## Y3Ru2Tl [P4/mmm]
DFT (r2SCAN) results
mean imaginary dielectric constant ε₂ due to interband transitions at wavelengths of 800 to 2500 nm: 20

## Pd2Au3In [Fddd]
DFT (r2SCAN) results
lightness (L*): 79
CIE a*: 2
CIE b*: 9
colour coordinate C* (CIELAB): 9

## Pb3BeN2O [P4/mmm]
BLYP results
mean atomic volume: 18 Å³/atom

## NaBeAs [P63/mmc], T = 300 K
DFT (r2SCAN) results
frequency ω at which the normalized cumulative κL of 100 nm grains reaches 50%: 115 cm^-1
frequency ω at which the normalized cumulative κL of 100 nm grains reaches 90%: 349 cm^-1

## CH7N3O3 [P21/c]
RS-DDH results
calculated Eg (direct): 7.811 eV

## WMo5N6 [R32], zirconium substitutional on molybdenum (site 1 of 3), 1/20 substitution
hybrid DFT (HSE06) results
remark: doubtful: the cell isn't fully relaxed
density of states N(E) averaged over approximately EF ± 0.4 eV: 0.422 states/eV per atom

## melt-quenched amorphous Hf0.61Ti0.17Nb0.12Ta0.1O2.11
DFT (r2SCAN) results
remark: a learned potential made the glass
total dielectric constant (electronic + ionic): 20.032

## VMoCoPt [Pmmm]
DFT (r2SCAN) results
width of the hyperbolic frequency range: 0.00 eV
mean imaginary dielectric constant ε₂ due to interband transitions at wavelengths of 800 to 2500 nm: 56

## LiY2AuO2Te2 [P-4m2], under uniaxial strain of +2.4% in the [100] direction
HISS results
mean atomic volume: 20 Å³/atom

## BaPtAl2 [R-3m]
DFT (PBEsol) results
elastic stiffness c13: 22.48 GPa
elastic stiffness c33: 89.79 GPa
elastic stiffness c44: 19.66 GPa
polarization-averaged intraband plasma energy: 4.807 eV
basal-plane Drude plasma energy ħω_p: 5.586 eV
Drude plasma energy ħω_p along the c axis: 2.628 eV

## PtAu3 [Pm-3m], in the unit cell of PtPd3
DFT (PBEsol) results
wavenumber of the lowest-lying optical phonon at the Brillouin zone centre (negative if imaginary): 132.2 cm^-1
electron-phonon coupling constant λ: 0.137
electron mean free path at 300 K: 40.63 nm

## Y3AgIn [Cmcm]
DFT (r2SCAN) results
PDOS(EF) of yttrium 4d orbitals per eV per atom of Y: 0.77
PDOS(EF) of silver 4d orbitals per eV per atom of Ag: 0.069
PDOS(EF) of indium 5s orbitals per eV per atom of In: 0.011
PDOS(EF) of indium 5p orbitals per eV per atom of In: 0.19